{"formula": "O5 Rb4 Ru1", "sg": "#5", "xc": "r2SCAN shifted to the HSE06 gap", "refractive index n along [010] at λ = 589 nm": 1.86, "n (λ = 589 nm, E at 60° to a)": 1.91, "n at 589 nm along the indicatrix axis 21° from the crystallographic c axis": 2.12}
{"formula": "AgNb2B6", "sg": "P6/mmm", "case": "on the lattice of MgNb2B6", "xc": "PBEsol+DMFT", "largest long-lived d-shell local moment in the paramagnetic state [μB]": 0.051, "maximum instantaneous local moment of a d shell [μB]": 1.675, "quasiparticle mass enhancement": 1.052}
{"formula": "Ba2 Ga1 Li1 S4", "sg": "#11", "xc": "r2SCAN+rVV10", "c-axis electron effective mass [m0]": 0.35, "me* (⊥ bc) [m0]": 0.49, "electron effective mass me* along the b direction [m0]": 0.79}
{"formula": "K4Nb2OS10", "sg": "Pca21", "xc": "HSE", "calculated band gap Eg [eV]": 2.47}
{"formula": "Ag1 Ni1 Sc2", "sg": "#225", "xc": "r²SCAN", "mean net atomic charge of Sc from Bader analysis [e]": 1.52, "mean net atomic charge of Ni from Bader analysis [e]": -1.53, "mean net atomic charge of Ag from Bader analysis [e]": -1.51}
{"formula": "Mg1 O12 P3 Sn1 Ti1", "sg": "#161", "xc": "r2SCAN+U", "net magnetic moment μ [μB/atom]": 0.06}
{"formula": "Cu1 P2 Se6 V1", "sg": "#1", "xc": "r2SCAN+rVV10", "ρ [g/cm^3]": 4.76, "energy relative to competing phases [meV atom⁻¹]": -6, "cohesive energy [eV per atom]": 3.61}
{"formula": "Ge3 In1 Sr4", "sg": "#25", "xc": "r²SCAN", "interband ε2 at 0.5 eV": 11, "interband ε2 at 0.75 eV": 6.9, "interband ε2 at 1 eV": 8.6, "interband ε2 at 1.25 eV": 6.7, "interband ε2 at 1.5 eV": 9.2, "interband ε2 at 2 eV": 12}
{"formula": "B6O", "sg": "R-3m", "xc": "r2SCAN, harmonic", "lowest zone-centre optical mode frequency calculated with r2SCAN (negative if imaginary) [cm-1]": 383, "maximum Γ-point phonon frequency ω_max (r²SCAN, no non-analytic term correction) [cm-1]": 1152, "r2SCAN frequency of the softest cell-doubling mode (imaginary shown as negative) [cm-1]": 271, "frequency of the most unstable phonon mode from r2SCAN (negative, or 0 if all modes are stable) [cm-1]": 0, "highest r2SCAN phonon frequency [cm-1]": 1166, "mean phonon wavenumber at the r²SCAN level [cm-1]": 750}
{"formula": "C4H8N3O3P", "sg": "#4", "xc": "r2SCAN+rVV10", "hole mass parallel to the c-axis [m0]": 2.1, "effective hole mass mh along the reciprocal axis a* [m0]": 3.9, "mh* (∥ b) [m0]": 42}
{"formula": "film of cubic ZnS (110) on monoclinic As2Te3 (100)", "xc": "r2SCAN+rVV10", "work of separation W_sep [J m⁻²]": 0.23, "shortest film–substrate distance [angstrom]": 2.79, "interface dipole potential [eV]": 0.63}
{"formula": "Ba1 Ir1 O4", "sg": "#2", "xc": "HSE", "magnitude of the largest Ir magnetic moment within atomic spheres [μB]": 0.35, "magnitude of the largest O magnetic moment within atomic spheres [μB]": 0.18}
{"formula": "α-germanium nitride", "case": "+2.4% uniaxial strain along [11-20]", "xc": "GGA-PBEsol", "V/N [Å³/atom]": 12.6}
{"formula": "gallium arsenide", "case": "interstitial Ag (Ag(i)), in the growth that favours it most", "xc": "r2SCAN with HSE06 band edges", "E_form (EF at midgap) [eV]": 2.18}
{"formula": "As1 Br1 F6 Pd1", "sg": "#1", "xc": "r2SCAN+rVV10", "m*h,a [m0]": 0.97, "m* of holes at 3° from the c-axis [m0]": 43}
{"formula": "Mo5 Nb1 Ta6", "sg": "#71", "xc": "GGA-PBEsol", "bulk modulus B [GPa]": 236}
{"formula": "Ba2 C3 Ce1 F1 O9", "sg": "#11", "xc": "r2SCAN+U and HSE06", "maximum polar LO phonon wavenumber [cm-1]": 1558}
{"formula": "Ba2CPNIBr", "sg": "Cm", "case": "1 + 1 superlattice", "xc": "evGW0@r2SCAN", "calculated band gap Eg [eV]": 4.51}
{"formula": "Co1 In2 Se4", "sg": "#82", "xc": "r2SCAN+rVV10", "Weiss temperature θW [K]": -75}
{"formula": "Ag1 Cl4 Mo1", "sg": "#15", "xc": "r2SCAN+U+rVV10", "V/N [Å³/atom]": 24.3}
{"formula": "Br1 Mg1 S2 Sb1", "sg": "#12", "xc": "HSE", "calculated band gap Eg [eV]": 2.63}
{"formula": "ordered In0.8Al0.2As", "sg": "#119", "xc": "B3PW91", "calculated band gap Eg [eV]": 0.97}
{"formula": "C10H8CdClN3S", "sg": "#2", "xc": "HSE", "calculated band gap Eg [eV]": 3.49}
{"formula": "Cl4 K2 O2 Os1", "sg": "#139", "xc": "HSE", "formation energy from the elements [eV per atom]": -1.33}